Computed values

We ran r²SCAN on LiKSiAs2 in I-4m2, #119 and found that its net moment per formula unit is 0.00 μB.